DFT results

DFT-r2SCAN run on Ag3 Au3 Cu2 (space group No. 71) finished: energy above hull = 27 meV/atom, cohesive energy = 3.37 eV/atom, states at Fermi level = 0.27 per eV per atom, unenhanced Sommerfeld coefficient = 5.04 mJ/(mol K²), density = 13.58 g/cm³, formation energy with spin-orbit coupling = -0.038 eV/atom
DFT-r2SCAN run on Pt6AgSb (space group Fm-3m) finished: energy above hull = 32 meV/atom, cohesive energy = 5.06 eV/atom, states at Fermi level = 0.64 per eV per atom, unenhanced Sommerfeld coefficient = 12.08 mJ/(mol K²), density = 18.09 g/cm³, formation energy with spin-orbit coupling = -0.093 eV/atom